Calculated properties

At the r2SCAN level, Ti6CoNi5 in No. 12 shows a net moment of 1.91 μB/formula unit.